BaYCuSe₃ (#63), Ba 3d5/2 core level
functional: DFT-HSE06
binding energy with respect to the top of the valence band: 775.57 eV

β-gallium(II) sulfide (#194), Ga 2p core level, reference: gallium, in space group 64
functional: DFT-r2SCAN
binding energy with respect to the top of the valence band: 1117.07 eV
core-level ΔEb: 0.67 eV
initial-state contribution to the core-level shift: -0.37 eV
core-hole screening contribution to the binding energy shift: 1.05 eV